Calculated properties

tetragonal ScMn$_{2}$Ga$_{4}$ (I4/mmm) was studied in HSE (remark: doubtful), where its unit-cell volume equals 235.2 Å³ and its number of atoms in the cell equals 14.

trigonal Mg$_{2}$CdZn$_{3}$Se$_{6}$ (P3m1) was studied in MACE-MPA-0+D3(BJ) (machine-learned potential), where its unit-cell volume equals 299.0 Å³ and its number of formula units Z equals 1.

orthorhombic ZrTi$_{2}$Ag$_{3}$Zn$_{3}$In$_{3}$ (Cmm2) was studied in MACE-MPA-0 (machine-learned potential), where its unit-cell volume (Z = 2) equals 437.6 Å³.

rutile SnO2 (P42/mnm) was studied in GGA-PBEsol, where its unit-cell volume (Z = 2) equals 73.29 Å³.

tetragonal TiNiAg (I4mm) was studied in PET-OMat-S (machine-learned potential), where its unit-cell volume (Z = 2) equals 88.91 Å³.

Within r²SCAN, orthorhombic Rb$_{5}$Tl$_{2}$In$_{2}$I$_{9}$ (Immm) is found to have a unit-cell volume of 1703 Å³, a number of atoms in the cell of 36 and a volume per atom of 47.31 Å³.

hexagonal Pd$_{6}$InSb (P$\bar{6}$m2) was studied in MS1, where its unit-cell volume equals 126.2 Å³ and its number of atoms in the cell equals 8.

Within r²SCAN, delafossite LuAgO2 (R-3m) is found to have a unit-cell volume (hexagonal axes, 12 atoms) of 187.2 Å³.

Within PET-OMAD-S (machine-learned potential), tetragonal Sr$_{2}$CdAlBi$_{4}$ (I$\bar{4}$m2) is found to have a unit-cell volume (Z = 2) of 467.6 Å³.

orthorhombic Hf$_{2}$CdC (Cmcm) was studied in r²SCAN, where its unit-cell volume equals 272.0 Å³, its number of formula units Z equals 4 and its volume per atom equals 17.00 Å³.

β-V$_{2}$N was studied in HSE, where its unit-cell volume (Z = 3) equals 90.73 Å³ and its volume per atom equals 10.08 Å³.

rhombohedral EuOH (R$\bar{3}$m) was studied in SevenNet-l3i5 (machine-learned potential), where its unit-cell volume (hexagonal axes, 18 atoms) equals 258.8 Å³.

Within DFT-LDA, triclinic ZnTlAlSeTe$_{3}$ (P1) is found to have a unit-cell volume (Z = 1) of 206.3 Å³.

tetragonal Au$_{2}$In$_{3}$Sb (P$\bar{4}$m2) was studied in r²SCAN, where its unit-cell volume equals 146.9 Å³ and its number of formula units Z equals 1.

Within vdW-DF-cx, monoclinic Tl$_{3}$Sb$_{2}$O$_{4}$F (Cm) is found to have a unit-cell volume of 416.4 Å³ and a number of formula units Z of 2.

Within GGA-PBE, tetragonal Nb$_{2}$GeH$_{2}$ (I4/mmm) is found to have a unit-cell volume of 114.1 Å³, a number of atoms in the cell of 10 and a volume per atom of 11.41 Å³.